DFT results

| crystal | symmetry | case | theory | remark | result |
|---|---|---|---|---|---|
| Li2Si | R-3m | electrons | r2SCAN + SOC | The undoped crystal's own electrons and holes change the coefficient by 10 μV/K or more up to 10²¹ per cm³ at 300 K, up to 10²¹ at 600 K and up to 10²¹ at 900 K, and the second set's often at heavier doping and lower temperature too. Those values hang on the overlap, and on giving electrons and holes the same relaxation time. r2SCAN can close a real gap. HSE06 gives these bands no gap | highest power factor normalised by the relaxation time at 300 K 0.27 ×10¹⁰ W/(m K² s); highest power factor normalised by the relaxation time at 600 K 1.0 ×10¹⁰ W/(m K² s); highest power factor normalised by the relaxation time at 900 K 2.1 ×10¹⁰ W/(m K² s) |
| Bi₂Ge₂S₅ | P3̄m1 | free carriers (electrons) | r2SCAN + SOC | The undoped crystal's own electrons and holes change the coefficient by 10 μV/K or more up to 10¹⁹ per cm³ at 600 K and up to 10²⁰ at 900 K, and the second set's often at heavier doping and lower temperature too. Those values, of which some even have their sign reversed, hang on the gap, and on giving electrons and holes the same relaxation time. r2SCAN usually makes a gap too narrow. HSE06 gives these bands a gap of 0.62 eV | peak thermoelectric power factor per relaxation time at 600 K for a thermopower magnitude of 100 μV/K or more 7.8 ×10¹⁰ W/(m K² s) |
| AlYS₃ | Pnma | p-type carriers | r2SCAN + SOC | - | peak thermoelectric power factor per relaxation time at 300 K for a thermopower magnitude of 100 μV/K or more 5.9 ×10¹⁰ W/(m K² s) |
| AlBaLiF₆ | P2₁/c | p-type carriers | HSE06 + SOC | The holes are so heavy that they may hop rather than move in bands, which the calculation assumes | highest power factor normalised by the relaxation time at 300 K 3.4 ×10¹⁰ W/(m K² s); highest power factor normalised by the relaxation time at 600 K 3.7 ×10¹⁰ W/(m K² s); highest power factor normalised by the relaxation time at 900 K 3.8 ×10¹⁰ W/(m K² s) |
| MgPtB₂O₆ | R3̄ | p-type carriers | HSE06 + SOC | - | highest power factor normalised by the relaxation time at 300 K 27 ×10¹⁰ W/(m K² s); highest power factor normalised by the relaxation time at 600 K 35 ×10¹⁰ W/(m K² s); highest power factor normalised by the relaxation time at 900 K 34 ×10¹⁰ W/(m K² s) |
| CeNa₈Si₆O₁₈ | R3̄m | p-type carriers | HSE06 + SOC | The holes are so heavy that they may hop rather than move in bands, which the calculation assumes | highest power factor normalised by the relaxation time at 300 K 6.9 ×10¹⁰ W/(m K² s); highest power factor normalised by the relaxation time at 600 K 9.1 ×10¹⁰ W/(m K² s); highest power factor normalised by the relaxation time at 900 K 9.1 ×10¹⁰ W/(m K² s) |
| LiGeNbO₅ | Pnma | p-type carriers | r2SCAN + SOC | - | highest power factor normalised by the relaxation time at 300 K 12 ×10¹⁰ W/(m K² s); highest power factor normalised by the relaxation time at 600 K 18 ×10¹⁰ W/(m K² s); highest power factor normalised by the relaxation time at 900 K 19 ×10¹⁰ W/(m K² s) |
| black elemental phosphorus | - | free carriers (electrons) | HSE06 + SOC | - | highest power factor normalised by the relaxation time at 300 K 12 ×10¹⁰ W/(m K² s); highest power factor normalised by the relaxation time at 600 K 39 ×10¹⁰ W/(m K² s); highest power factor normalised by the relaxation time at 900 K 72 ×10¹⁰ W/(m K² s) |